| Crystal | Symmetry | Method | Remark | Result |
|---|---|---|---|---|
| rhombohedral potassium lithium rhodium fluoride K2LiRh3F12 | R-3m, #166 | r²SCAN | - | electron effective mass for density of states calculations 21 m_e; CB effective density of states at room temperature 2.4e+21 per cm³; energy separation to the next conduction band 0.00 eV; hole effective mass 9.1 m_e; effective hole mass for density of states calculations 9.6 m_e; effective density of states at the valence band edge at room temperature 7.5e+20 per cm³ |
| cubic SrPdAg4 intermetallic | F-43m, #216 | GGA-PBEsol | without LO-TO splitting | highest-frequency Γ mode without LO–TO splitting 246 cm^-1 |